First-principles data

With HSE06 with spin–orbit coupling, we obtain for conduction-band electrons in Ba3Nb2O9Sr (space group P-3m1, No. 164) a Seebeck coefficient at 300 K (doping 1e+18 per cm³) of -642 μV/K, a Seebeck coefficient at 300 K (doping 1e+19 per cm³) of -447 μV/K, a Seebeck coefficient at 300 K (doping 1e+20 per cm³) of -265 μV/K and a Seebeck coefficient at 300 K (doping 1e+21 per cm³) of -100 μV/K.

With HSE, we obtain for p-type carriers in Br6Na3Sm (space group R-3, No. 148) a Seebeck coefficient at 300 K (doping 1e+18 per cm³) of 740 μV/K, a Seebeck coefficient at 300 K (doping 1e+19 per cm³) of 542 μV/K, a Seebeck coefficient at 300 K (doping 1e+20 per cm³) of 344 μV/K and a Seebeck coefficient at 300 K (doping 1e+21 per cm³) of 151 μV/K.

With r²SCAN with spin–orbit coupling, we obtain for p-type carriers in Al2Fe3Si4 (space group Cmcm, No. 63) (remark: The undoped crystal's own electrons and holes change the coefficient by 10 μV/K or more up to 10²¹ per cm³ at 300 K, up to 10²¹ at 600 K and up to 10²¹ at 900 K, and the second set's often at heavier doping and lower temperature too. Those values hang on the overlap, and on giving electrons and holes the same relaxation time) a Seebeck coefficient at 300 K (doping 1e+18 per cm³) of 0 μV/K, a Seebeck coefficient at 300 K (doping 1e+19 per cm³) of 0 μV/K, a Seebeck coefficient at 300 K (doping 1e+20 per cm³) of 0 μV/K and a Seebeck coefficient at 300 K (doping 1e+21 per cm³) of 0 μV/K.

With r²SCAN with spin–orbit coupling, we obtain for conduction-band electrons in Ag2SiTe4Zn (space group I-4, No. 82) (remark: The undoped crystal's own electrons and holes change the coefficient by 10 μV/K or more up to 10¹⁸ per cm³ at 900 K, and the second set's often at heavier doping and lower temperature too. Those values hang on the gap, and on giving electrons and holes the same relaxation time. r2SCAN usually makes a gap too narrow. HSE06 gives these bands a gap of 1.38 eV) a Seebeck coefficient at 300 K (doping 1e+18 per cm³) of -259 μV/K, a Seebeck coefficient at 300 K (doping 1e+19 per cm³) of -145 μV/K, a Seebeck coefficient at 300 K (doping 1e+20 per cm³) of -79 μV/K and a Seebeck coefficient at 300 K (doping 1e+21 per cm³) of -36 μV/K.

Calculations on p-type carriers in Lu3NbO7 (space group P-1, No. 2) with HSE06 with spin–orbit coupling yield a Seebeck coefficient at 300 K (doping 1e+18 per cm³) of 639 μV/K, a Seebeck coefficient at 300 K (doping 1e+19 per cm³) of 442 μV/K, a Seebeck coefficient at 300 K (doping 1e+20 per cm³) of 253 μV/K and a Seebeck coefficient at 300 K (doping 1e+21 per cm³) of 97 μV/K.

Calculations on p-type carriers in CuNb3O8 (space group P2_1/c, No. 14) with r²SCAN with spin–orbit coupling (remark: The undoped crystal's own electrons and holes change the coefficient by 10 μV/K or more up to 10¹⁹ per cm³ at 600 K and up to 10²⁰ at 900 K, and the second set's often at heavier doping and lower temperature too. Those values, of which some even have their sign reversed, hang on the gap, and on giving electrons and holes the same relaxation time. r2SCAN usually makes a gap too narrow. HSE06 gives these bands a gap of 1.76 eV; The holes are so heavy that they may hop rather than move in bands, which the calculation assumes) yield a Seebeck coefficient at 300 K (doping 1e+18 per cm³) of 744 μV/K, a Seebeck coefficient at 300 K (doping 1e+19 per cm³) of 546 μV/K, a Seebeck coefficient at 300 K (doping 1e+20 per cm³) of 347 μV/K and a Seebeck coefficient at 300 K (doping 1e+21 per cm³) of 147 μV/K.

With r²SCAN with spin–orbit coupling, we obtain for holes in Mg2InSbO6 (space group R3) a Seebeck coefficient at 300 K (doping 1e+18 per cm³) of 797 μV/K, a Seebeck coefficient at 300 K (doping 1e+19 per cm³) of 598 μV/K, a Seebeck coefficient at 300 K (doping 1e+20 per cm³) of 400 μV/K and a Seebeck coefficient at 300 K (doping 1e+21 per cm³) of 204 μV/K.

With HSE06 with spin–orbit coupling, we obtain for conduction-band electrons in LiS3SbSr (space group P2_1/c, No. 14) a Seebeck coefficient at 300 K (doping 1e+18 per cm³) of -410 μV/K, a Seebeck coefficient at 300 K (doping 1e+19 per cm³) of -219 μV/K, a Seebeck coefficient at 300 K (doping 1e+20 per cm³) of -76 μV/K and a Seebeck coefficient at 300 K (doping 1e+21 per cm³) of -21 μV/K.

With r²SCAN with spin–orbit coupling, we obtain for conduction-band electrons in magnesium dititanate (space group C2/c, No. 15) a Seebeck coefficient at 300 K (doping 1e+18 per cm³) of -703 μV/K, a Seebeck coefficient at 300 K (doping 1e+19 per cm³) of -505 μV/K, a Seebeck coefficient at 300 K (doping 1e+20 per cm³) of -310 μV/K and a Seebeck coefficient at 300 K (doping 1e+21 per cm³) of -134 μV/K.

With HSE06 with spin–orbit coupling, we obtain for holes in C4H10CaN2O10 (space group C2/c) (remark: The holes are so heavy that they may hop rather than move in bands, which the calculation assumes) a Seebeck coefficient at 300 K (doping 1e+18 per cm³) of 734 μV/K, a Seebeck coefficient at 300 K (doping 1e+19 per cm³) of 536 μV/K, a Seebeck coefficient at 300 K (doping 1e+20 per cm³) of 337 μV/K and a Seebeck coefficient at 300 K (doping 1e+21 per cm³) of 136 μV/K.

With r²SCAN with spin–orbit coupling, we obtain for holes in BaYAgTe3 (space group Cmcm) (remark: The undoped crystal's own electrons and holes change the coefficient by 10 μV/K or more up to 10¹⁸ per cm³ at 900 K, and the second set's often at heavier doping and lower temperature too. Those values hang on the gap, and on giving electrons and holes the same relaxation time. r2SCAN usually makes a gap too narrow. HSE06 gives these bands a gap of 1.09 eV) a Seebeck coefficient at 300 K (doping 1e+18 per cm³) of 370 μV/K, a Seebeck coefficient at 300 K (doping 1e+19 per cm³) of 188 μV/K, a Seebeck coefficient at 300 K (doping 1e+20 per cm³) of 82 μV/K and a Seebeck coefficient at 300 K (doping 1e+21 per cm³) of 23 μV/K.

Calculations on electrons in Na2Sb2(C2O4)F6 (space group C2/c) with HSE06 with spin–orbit coupling (remark: The electrons are so heavy that they may hop rather than move in bands, which the calculation assumes) yield a Seebeck coefficient at 300 K (doping 1e+18 per cm³) of -716 μV/K, a Seebeck coefficient at 300 K (doping 1e+19 per cm³) of -518 μV/K, a Seebeck coefficient at 300 K (doping 1e+20 per cm³) of -320 μV/K and a Seebeck coefficient at 300 K (doping 1e+21 per cm³) of -132 μV/K.

Calculations on conduction-band electrons in barium peroxide (space group Cmce, No. 64) with r²SCAN with spin–orbit coupling yield a Seebeck coefficient at 300 K (doping 1e+18 per cm³) of -700 μV/K, a Seebeck coefficient at 300 K (doping 1e+19 per cm³) of -502 μV/K, a Seebeck coefficient at 300 K (doping 1e+20 per cm³) of -309 μV/K and a Seebeck coefficient at 300 K (doping 1e+21 per cm³) of -137 μV/K.

Calculations on p-type carriers in As2Bi4S3 (space group P-3m1, No. 164) with HSE06 with spin–orbit coupling yield a Seebeck coefficient at 300 K (doping 1e+18 per cm³) of 160 μV/K, a Seebeck coefficient at 300 K (doping 1e+19 per cm³) of 288 μV/K and a Seebeck coefficient at 300 K (doping 1e+20 per cm³) of 116 μV/K.

With HSE06 with spin–orbit coupling, we obtain for conduction-band electrons in AgK2P (space group Cmcm, No. 63) a Seebeck coefficient at 300 K (doping 1e+18 per cm³) of -401 μV/K, a Seebeck coefficient at 300 K (doping 1e+19 per cm³) of -210 μV/K and a Seebeck coefficient at 300 K (doping 1e+20 per cm³) of -67 μV/K.

With r²SCAN with spin–orbit coupling, we obtain for conduction-band electrons in BiCl2CuS (space group Cmcm, No. 63) (remark: The undoped crystal's own electrons and holes change the coefficient by 10 μV/K or more up to 10¹⁹ per cm³ at 600 K and up to 10²⁰ at 900 K, and the second set's often at heavier doping and lower temperature too. Those values hang on the gap, and on giving electrons and holes the same relaxation time. r2SCAN usually makes a gap too narrow. HSE06 gives these bands a gap of 1.26 eV) a Seebeck coefficient at 300 K (doping 1e+18 per cm³) of -539 μV/K, a Seebeck coefficient at 300 K (doping 1e+19 per cm³) of -342 μV/K, a Seebeck coefficient at 300 K (doping 1e+20 per cm³) of -158 μV/K and a Seebeck coefficient at 300 K (doping 1e+21 per cm³) of -35 μV/K.

Calculations on p-type carriers in beta′-arsenic telluride (space group P2_1/m, No. 11) with r²SCAN with spin–orbit coupling (remark: The undoped crystal's own electrons and holes change the coefficient by 10 μV/K or more up to 10¹⁹ per cm³ at 600 K and up to 10²⁰ at 900 K, and the second set's often at heavier doping and lower temperature too. Those values, of which some even have their sign reversed, hang on the gap, and on giving electrons and holes the same relaxation time. r2SCAN usually makes a gap too narrow. In the DFT code and without spin-orbit coupling, HSE06 gives these bands a gap of 0.62 eV) yield a Seebeck coefficient at 300 K (doping 1e+18 per cm³) of 442 μV/K, a Seebeck coefficient at 300 K (doping 1e+19 per cm³) of 257 μV/K, a Seebeck coefficient at 300 K (doping 1e+20 per cm³) of 112 μV/K and a Seebeck coefficient at 300 K (doping 1e+21 per cm³) of 41 μV/K.

Calculations on electrons in SrAl2Ge2 (space group P-3m1) with HSE06 with spin–orbit coupling yield a Seebeck coefficient at 300 K (doping 1e+18 per cm³) of -77 μV/K, a Seebeck coefficient at 300 K (doping 1e+19 per cm³) of -87 μV/K, a Seebeck coefficient at 300 K (doping 1e+20 per cm³) of -94 μV/K and a Seebeck coefficient at 300 K (doping 1e+21 per cm³) of -30 μV/K.

Calculations on p-type carriers in Hf2Mg3N6Ti (space group C2/m, No. 12) with r²SCAN with spin–orbit coupling (remark: The undoped crystal's own electrons and holes change the coefficient by 10 μV/K or more up to 10¹⁸ per cm³ at 900 K, and the second set's often at heavier doping and lower temperature too. Those values hang on the gap, and on giving electrons and holes the same relaxation time. r2SCAN usually makes a gap too narrow. HSE06 gives these bands a gap of 1.73 eV) yield a Seebeck coefficient at 300 K (doping 1e+18 per cm³) of 489 μV/K, a Seebeck coefficient at 300 K (doping 1e+19 per cm³) of 300 μV/K, a Seebeck coefficient at 300 K (doping 1e+20 per cm³) of 155 μV/K and a Seebeck coefficient at 300 K (doping 1e+21 per cm³) of 76 μV/K.

Calculations on p-type carriers in ErO2Rb (space group R-3m, No. 166) with HSE yield a Seebeck coefficient at 300 K (doping 1e+18 per cm³) of 757 μV/K, a Seebeck coefficient at 300 K (doping 1e+19 per cm³) of 558 μV/K, a Seebeck coefficient at 300 K (doping 1e+20 per cm³) of 362 μV/K and a Seebeck coefficient at 300 K (doping 1e+21 per cm³) of 176 μV/K.

With r²SCAN with spin–orbit coupling, we obtain for conduction-band electrons in cubic strontium titanate a Seebeck coefficient at 300 K (doping 1e+18 per cm³) of -602 μV/K, a Seebeck coefficient at 300 K (doping 1e+19 per cm³) of -405 μV/K, a Seebeck coefficient at 300 K (doping 1e+20 per cm³) of -218 μV/K and a Seebeck coefficient at 300 K (doping 1e+21 per cm³) of -80 μV/K.

With r²SCAN with spin–orbit coupling, we obtain for electrons in Ag2AlBSe4 (space group I-4) a Seebeck coefficient at 300 K (doping 1e+18 per cm³) of -261 μV/K, a Seebeck coefficient at 300 K (doping 1e+19 per cm³) of -99 μV/K and a Seebeck coefficient at 300 K (doping 1e+20 per cm³) of -26 μV/K.

Calculations on conduction-band electrons in Cu2HgS2SiTe2 (space group C2, No. 5) with r²SCAN with spin–orbit coupling (remark: The undoped crystal's own electrons and holes change the coefficient by 10 μV/K or more up to 10¹⁸ per cm³ at 600 K and up to 10¹⁹ at 900 K, and the second set's often at heavier doping and lower temperature too. Those values hang on the gap, and on giving electrons and holes the same relaxation time. r2SCAN usually makes a gap too narrow. HSE06 gives these bands a gap of 0.96 eV) yield a Seebeck coefficient at 300 K (doping 1e+18 per cm³) of -230 μV/K, a Seebeck coefficient at 300 K (doping 1e+19 per cm³) of -107 μV/K and a Seebeck coefficient at 300 K (doping 1e+20 per cm³) of -67 μV/K.

With HSE06 with spin–orbit coupling, we obtain for conduction-band electrons in In2P4Sr3 (space group Pnnm, No. 58) a Seebeck coefficient at 300 K (doping 1e+18 per cm³) of -282 μV/K, a Seebeck coefficient at 300 K (doping 1e+19 per cm³) of -127 μV/K and a Seebeck coefficient at 300 K (doping 1e+20 per cm³) of -95 μV/K.

Calculations on holes in ScSbS3 (space group P21/m) with r²SCAN with spin–orbit coupling (remark: The undoped crystal's own electrons and holes change the coefficient by 10 μV/K or more up to 10¹⁸ per cm³ at 900 K, and the second set's often at heavier doping and lower temperature too. Those values hang on the gap, and on giving electrons and holes the same relaxation time. r2SCAN usually makes a gap too narrow. HSE06 gives these bands a gap of 1.31 eV) yield a Seebeck coefficient at 300 K (doping 1e+18 per cm³) of 447 μV/K, a Seebeck coefficient at 300 K (doping 1e+19 per cm³) of 252 μV/K, a Seebeck coefficient at 300 K (doping 1e+20 per cm³) of 89 μV/K and a Seebeck coefficient at 300 K (doping 1e+21 per cm³) of 20 μV/K.

Calculations on p-type carriers in rubidium tetrafluoroaurate (space group I4/mcm, No. 140) with HSE06 with spin–orbit coupling (remark: The holes are so heavy that they may hop rather than move in bands, which the calculation assumes) yield a Seebeck coefficient at 300 K (doping 1e+18 per cm³) of 815 μV/K, a Seebeck coefficient at 300 K (doping 1e+19 per cm³) of 617 μV/K, a Seebeck coefficient at 300 K (doping 1e+20 per cm³) of 419 μV/K and a Seebeck coefficient at 300 K (doping 1e+21 per cm³) of 221 μV/K.

Calculations on holes in BaBOF3 (space group P21/c) with HSE06 with spin–orbit coupling (remark: The holes are so heavy that they may hop rather than move in bands, which the calculation assumes) yield a Seebeck coefficient at 300 K (doping 1e+18 per cm³) of 726 μV/K, a Seebeck coefficient at 300 K (doping 1e+19 per cm³) of 527 μV/K, a Seebeck coefficient at 300 K (doping 1e+20 per cm³) of 329 μV/K and a Seebeck coefficient at 300 K (doping 1e+21 per cm³) of 135 μV/K.

With HSE06 with spin–orbit coupling, we obtain for p-type carriers in P2S6Sn (space group R3, No. 146) a Seebeck coefficient at 300 K (doping 1e+18 per cm³) of 646 μV/K, a Seebeck coefficient at 300 K (doping 1e+19 per cm³) of 448 μV/K, a Seebeck coefficient at 300 K (doping 1e+20 per cm³) of 252 μV/K and a Seebeck coefficient at 300 K (doping 1e+21 per cm³) of 95 μV/K.

With HSE06 with spin–orbit coupling, we obtain for p-type carriers in Bi2CaHfO6 (space group R3, No. 146) (remark: The holes are so heavy that they may hop rather than move in bands, which the calculation assumes) a Seebeck coefficient at 300 K (doping 1e+18 per cm³) of 744 μV/K, a Seebeck coefficient at 300 K (doping 1e+19 per cm³) of 546 μV/K, a Seebeck coefficient at 300 K (doping 1e+20 per cm³) of 348 μV/K and a Seebeck coefficient at 300 K (doping 1e+21 per cm³) of 156 μV/K.